TlAg2CsCl4 in P2/m, No. 10 | r²SCAN | mean distance d_avg of the 6 nearest atoms from the Ag site: 2.824 Å